Computed values

crystal	symmetry	theory	remark	result
orthorhombic Ni$_{3}$Rh$_{5}$Pt	No. 65	DFT (r2SCAN)	the magnetic order is undecided	total magnetic moment 3.99 μB per formula unit
monoclinic MgGe$_{2}$Se$_{5}$	No. 12	r2SCAN+rVV10	-	total magnetic moment per formula unit 0.00 μB
Fe2AlO4	Imma	r2SCAN+U	-	magnetic moment 0.00 μB per formula unit
orthorhombic CuMgV$_{2}$O$_{6}$	No. 38	r2SCAN+U	-	total moment μ$_{tot}$ 0.00 μB per formula unit